barium europium silicide Ba2Eu3Si7 (P-62m, No. 189) / r2SCAN / K0: 54 GPa
MnS2O6F2 (manganese(II) fluorosulfate) (P-3, No. 147), atomically thin sheet, 2 layers thick / HISS / surface electron affinity χ: 1.4 eV
ZnSeF (C2, No. 5) / r2SCAN / average volume per atom: 21 Å^3/atom
MoTiSi amorphous alloy (atomic ratio Mo:Ti:Si = 72:16:12) / r2SCAN (remark: a learned potential made the glass; this method failed its lab check) / total thermal conductivity k (600 K): 12.1 W m⁻¹ K⁻¹
MgAs2O4 (P4_2/mbc, No. 135) / r2SCAN / mean force-constant self-term for Mg: 200 N/m / mean force-constant self-term for As: 369 N/m / mean force-constant self-term for O: 225 N/m
BaCaGa2Al2 intermetallic (P-3m1, No. 164) / r2SCAN / ⟨q_Bader⟩(Ba): 1.18 e / ⟨q_Bader⟩(Ca): 1.40 e / ⟨q_Bader⟩(Ga): -1.96 e / ⟨q_Bader⟩(Al): 0.67 e
lanthanum silver oxide La3AgO6 (P2/m, No. 10), substitutional chlorine impurity at the oxygen site, site 4o at 0.14 0.25 0.83, in equilibrium with the phases into which the crystal would decompose / r2SCAN with HSE06 band edges / formation energy at the VBM for charge state +1: 0.45 eV / formation energy at the VBM for charge state -1: 4.37 eV
sodium silver manganese telluride NaAgMnTe2 (Cm, No. 8) / HSE06 / largest atomic spin magnetic moment: 4.464 Bohr magnetons
gadolinium bismuth gold oxide Gd2BiAuO6 (P-1, No. 2) / r2SCAN / EFG Vzz (Gd): -6.95 ×10²¹ V/m² / η of the EFG at Gd: 0.47 / unsigned quadrupole coupling constant (QCC) of Gd: 213 MHz / Gd NQR frequency ν_NQR (highest line): 111 MHz / EFG Vzz (Bi): 22.6 ×10²¹ V/m² / η of the EFG at Bi: 0.23
Co3Cr4(PO4)6 (P-1, No. 2) / r2SCAN+U / one-dimensional rms displacement of Co atoms at 298 K: 0.075 Å / one-dimensional rms displacement of Cr atoms at 298 K: 0.058 Å / one-dimensional rms displacement of P atoms at 298 K: 0.058 Å / one-dimensional rms displacement of O atoms at 298 K: 0.081 Å
strontium iridium niobium oxide Sr2IrNbO6 (C2/m, No. 12), n-type carriers / HSE06 + spin-orbit coupling / S at carrier concentration 1e+18 cm⁻³ and T = 600 K: -678 μV K⁻¹ / S at carrier concentration 1e+19 cm⁻³ and T = 600 K: -480 μV K⁻¹ / S at carrier concentration 1e+20 cm⁻³ and T = 600 K: -284 μV K⁻¹ / S at carrier concentration 1e+21 cm⁻³ and T = 600 K: -100 μV K⁻¹
Cu3SiSe2S2 (C2, No. 5) / r2SCAN / unsigned quadrupole coupling constant (QCC) of S: 16.0 MHz / S NQR frequency ν_NQR (highest line): 8.01 MHz
scheelite-type strontium chromate / r2SCAN / hull distance: 14 meV atom⁻¹ / E_coh per atom: 5.31 eV/atom / density ρ: 4.08 g cm⁻³ [measured: SrCrO4 (monoclinic, P21/c): density 3.895 g/cm³ (288 K)]
hafnium tantalum niobium boride HfTaNb4B8 (C2/m, No. 12) / r2SCAN (remark: doubtful: two programs disagree under PBEsol) / k at 589 nm: 3.097
SiSe2 (silicon diselenide) (P2_1/c, No. 14), antisite selenium on the silicon sublattice, reduced coordinates (0.12, 0.06, 0.12), position 4e / r2SCAN+rVV10 with HSE06 band edges (remark: further charges may be stable) / 0–0 transition energy for hole capture starting from charge state -1: 2.01 eV / Franck–Condon relaxation energy on hole trapping by the -1 charge state: 0.76 eV / average phonon energy for hole capture in charge state -1: 17 meV / lower bound on the Huang–Rhys factor S for hole capture in charge state -1: 44.9 / classical energy barrier for hole capture by multiphonon emission at charge -1: 0.52 eV / Eem (radiative h⁺ capture, initial charge -1): 1.25 eV
Y8Si5C (I-4, No. 82), biaxial ε∥ = -1.2%, (001) plane / r2SCAN+SOC / density of states within about 0.4 eV of the Fermi energy: 0.336 states/eV per atom / strain energy per atom: 3.952 meV atom⁻¹ / average in-plane stress (tensile positive): -2.329 GPa
Cu2TlAlSe3S (P1, No. 1) / PBEsol / Voigt–Reuss–Hill shear modulus: 24.08 GPa / Hill Young's modulus EH: 64.46 GPa / max. Γ phonon freq. (computed cell): 392.4 cm⁻¹ / mixing enthalpy with respect to I-4 Cu2TlAlSe4 and I-4 Cu2TlAlS4: 1.558 meV atom⁻¹ / polycrystalline Poisson's ratio ν (Hill average): 0.338 / polycrystalline P-wave velocity: 4.104 km/s
In4(P2S6)3 (P2_1/c, No. 14) / PBE / heat of formation: -0.4 eV/atom
FePd2Au2 intermetallic (I4/mmm, No. 139) / r2SCAN / 3d orbital population per Fe atom (occupied states): 6.4 / Fe 3d-band center vs. EF (occupied states): -3.79 eV / 4d orbital population per Pd atom (occupied states): 9.4 / Pd 4d-band center vs. EF (occupied states): -3.03 eV / 5d orbital population per Au atom (occupied states): 9.8 / Au 5d-band center vs. EF (occupied states): -4.12 eV
tetragonal MgF2(100) on top of fluorite-type NiSi2(110) / r2SCAN+rVV10 (remark: an idealized interface; this method failed its lab check) / inverse interface capacitance with both electronic and lattice screening: 4.1 m²/F / additional equivalent oxide thickness (EOT) including ionic relaxation: 1.4 Å
KBa3RuO6 (R-3c) / r2SCAN / effective mass of conduction electrons within the a–b plane: 18 m0 / electron m* (∥ c): 24 m0
P42/mnm GeO2(101) on Pbam Ca2SnO4(111) / r2SCAN+rVV10 / work of separation: 1.41 J m-2 / shortest nearest-neighbor distance across the interface: 1.88 Å / interfacial dipole energy: 2.48 eV
silver protactinium iodide AgPaI6 (C2/m, No. 12) / r2SCAN+rVV10 / calculated direct gap Eg^dir: 0.91 eV / calculated band gap including spin-orbit coupling: 0.76 eV
rubidium gadolinium copper selenide RbGd2CuSe4 (Cmcm, No. 63) / r2SCAN+rVV10 (remark: without LO-TO splitting) / highest Γ-point phonon frequency: 209 cm⁻¹